| Formula | Space group | Functional | Result |
|---|---|---|---|
| Y<sub>4</sub>GeCSb | Cmcm, no. 63 | DFT (r2SCAN) | unit cell volume 693.6 Å³; number of atoms in the cell 28 |
| LiBSiO<sub>4</sub> | I-4, no. 82 | SevenNet-l3i5 (machine-learned potential) | unit cell volume 136.5 Å³; number of formula units Z 2; volume per atom 9.753 Å³ |